NaInTe2 [I4/mcm] was studied in r²SCAN, where its volume of the unit cell equals 509.3 Å³ and its number of formula units Z equals 4.

Within PET-OMAD-S (machine-learned potential), ScGaN2 [P3m1] is found to have a volume of the unit cell of 51.07 Å³ and a number of formula units Z of 1.

monoclinic ordered PbGe0.25Sn0.75 [P2, monoclinic] was studied in GGA-PBEsol, where its volume of the unit cell equals 290.8 Å³ and its number of atoms in the cell equals 8.

orthorhombic Ca2MgNi2 [Immm, orthorhombic] was studied in vdW-DF-cx, where its volume of the unit cell equals 204.6 Å³, its number of formula units Z equals 2 and its volume per atom equals 20.46 Å³.

Within r²SCAN, tetragonal KCo2S2 [I4/mmm, tetragonal] is found to have a volume of the unit cell (10 atoms) of 184.6 Å³.

trigonal KAgI2 [P-3m1, trigonal] was studied in r²SCAN, where its volume of the unit cell (Z = 1) equals 142.0 Å³.

Within LDA, tetragonal Rh2CoSn [I4/mmm, tetragonal] is found to have a volume of the unit cell (Z = 2) of 110.9 Å³.

Within SG4, WCo2Ga [P4/mmm] is found to have a volume of the unit cell of 48.30 Å³, a number of atoms in the cell of 4 and a volume per atom of 12.07 Å³.

Within HSE, monoclinic Pb3Zn3S2Se4 [Cm, monoclinic] is found to have a volume of the unit cell of 695.5 Å³ and a number of atoms in the cell of 24.

Within r²SCAN+rVV10, orthorhombic YGa [Cmcm, orthorhombic] is found to have a volume of the unit cell (Z = 4) of 189.2 Å³.

orthorhombic PbCd2Te3 [Pmn2_1, orthorhombic] was studied in GGA-PBEsol, where its volume of the unit cell equals 444.5 Å³ and its number of atoms in the cell equals 12.

Within r²SCAN, Sc6MgTe2 [P-62m] is found to have a volume of the unit cell of 210.3 Å³ and a number of formula units Z of 1.

monoclinic KRbSiF2Cl4 [Cm, monoclinic] was studied in r²SCAN, where its volume of the unit cell (18 atoms) equals 431.0 Å³ and its volume per atom equals 23.95 Å³.

Within r²SCAN, tetragonal Tl2BeGeS4 [I-4, tetragonal] is found to have a volume of the unit cell (Z = 2) of 374.6 Å³ and a volume per atom of 23.41 Å³.

D03-ordered Fe3Al was studied in LDA (remark: doubtful: the run may have ended in a false, metastable or unconverged electronic or spin state), where its volume of the unit cell (16 atoms) equals 170.1 Å³.

Within EAM (force field), D023 ZrAl3 [I4/mmm, tetragonal] is found to have a volume of the unit cell (16 atoms) of 295.6 Å³.

Within r²SCAN, cubic Sc2CuPd [Fm-3m, cubic] is found to have a volume of the unit cell (16 atoms) of 279.5 Å³.

Within GGA-PBEsol, rhombohedral InGa4N5 [R3m, rhombohedral] is found to have a volume of the unit cell (hexagonal axes) of 364.8 Å³ and a number of formula units Z of 3.

tetragonal MgScTa [I4mm, tetragonal] was studied in LDA, where its volume of the unit cell equals 117.4 Å³, its number of formula units Z equals 2 and its volume per atom equals 19.57 Å³.

hexagonal PaFeAl [P-62m, hexagonal] was studied in r²SCAN, where its volume of the unit cell equals 156.0 Å³ and its number of atoms in the cell equals 9.

Sn2Si2Ge3C [Cm] was studied in GGA-PBE, where its volume of the unit cell equals 353.6 Å³ and its number of atoms in the cell equals 16.

6H-SrMnO3 was studied in r²SCAN+U, where its volume of the unit cell (30 atoms) equals 341.7 Å³.

triclinic RbCuBr6 [P-1, triclinic] was studied in r²SCAN+rVV10, where its volume of the unit cell (Z = 1) equals 239.2 Å³ and its volume per atom equals 29.90 Å³.

Within r²SCAN+SOC, ZrAu [Pmma] is found to have a volume of the unit cell (Z = 2) of 77.52 Å³.

Within r²SCAN, rhombohedral In2Ga3As3Sb2 [R3m, rhombohedral] is found to have a volume of the unit cell (hexagonal axes) of 826.2 Å³, a number of formula units Z of 3 and a volume per atom of 27.54 Å³.

Cd2SSe [P4/mmm] was studied in r²SCAN, where its volume of the unit cell equals 86.60 Å³ and its number of atoms in the cell equals 4.

rock-salt CsI was studied in r²SCAN, where its volume of the unit cell (Z = 4) equals 473.3 Å³ and its volume per atom equals 59.16 Å³.

Within r²SCAN+rVV10, tetragonal KNiI4 [I4_1/a, tetragonal] is found to have a volume of the unit cell of 954.2 Å³ and a number of formula units Z of 4.

rhombohedral In2PSb [R3m, rhombohedral] was studied in GGA-PBEsol, where its volume of the unit cell (hexagonal axes) equals 355.2 Å³, its number of formula units Z equals 3 and its volume per atom equals 29.60 Å³.

tetragonal SnGeTe2 [P4/mmm, tetragonal] was studied in r²SCAN, where its volume of the unit cell equals 118.3 Å³ and its number of formula units Z equals 1.

monoclinic GeTeSe [P2/m, monoclinic] was studied in r²SCAN+rVV10, where its volume of the unit cell (6 atoms) equals 183.3 Å³.

wurtzite GaP [P63mc] was studied in GGA-PBE, where its volume of the unit cell equals 83.44 Å³, its number of formula units Z equals 2 and its volume per atom equals 20.86 Å³.